First-principles data

Task: estimate the r2SCAN result for K2AgAlSbAs [C2/m].
Answer: cell volume (Z = 4) 665.5 Å³

Task: estimate the optPBE-vdW result for rhombohedral TaNTe [R3̄m, rhombohedral].
Answer: cell volume (hexagonal axes, 18 atoms) 350.7 Å³

Q: What does HSE06 give for rhombohedral AgCu₂Sn₄ [R3̄m, rhombohedral]?
A: The cell volume (hexagonal axes) is 453.4 Å³ and the number of formula units Z is 3.

Task: estimate the r2SCAN result for monoclinic LaCuS₂ [P2₁/c, monoclinic].
Answer: cell volume 331.7 Å³, number of formula units Z 4 and volume per atom 20.73 Å³

Q: What does r2SCAN give for cubic CaCu₃Ir₄O₁₂ [Im3̄, cubic]?
A: The cell volume is 414.8 Å³ and the number of formula units Z is 2.

Q: What does r2SCAN give for monoclinic GaAl₂N₂P [Cm, monoclinic]?
A: The cell volume is 160.8 Å³ and the number of formula units Z is 2.

Task: estimate the r2SCAN result for tetragonal Ta₂Os₅SiB₂ [P4/mbm, tetragonal].
Answer: cell volume (20 atoms) 255.0 Å³ and volume per atom 12.75 Å³

Q: What does PET-OMAD-S (machine-learned potential) give for hexagonal TiTaAlC [P6̄m2, hexagonal]?
A: The cell volume is 110.6 Å³ and the number of atoms in the cell is 8.

Q: What does optB86b-vdW give for monoclinic MgPdSi₂S₆ [C2/m, monoclinic]?
A: The cell volume (Z = 2) is 426.6 Å³ and the volume per atom is 21.33 Å³.

Q: What does vdW-DF-cx give for γ-Ni₂SiO₄?
A: The cell volume (56 atoms) is 520.2 Å³.

Task: estimate the r2SCAN result for Y2ReOs3 [P63/mmc].
Answer: cell volume (12 atoms) 216.4 Å³ and volume per atom 18.03 Å³

Q: What does r2SCAN give for tetragonal Hf₄ZrN₄ [I4/m, tetragonal]?
A: The cell volume (18 atoms) is 233.6 Å³ and the volume per atom is 12.98 Å³.